DFT results

Q: What does r2SCAN+rVV10 give for a (010) slab of InClF₂ (Cmcm)?
A: The surface semilocal ionisation energy is 8.60 eV and the surface semilocal electron affinity is 4.87 eV.

Task: estimate the r2SCAN result for Ca₂BiO₆As (Cmc2₁).
Answer: calculated least direct gap 3.85 eV and calculated band gap with spin-orbit coupling 3.45 eV